{"compound": "Ta₃InC₂S₂", "space_group": "P6₃/mmc, No. 194", "method": "r²SCAN", "volume of the unit cell (16 atoms) [Å³]": 249.8}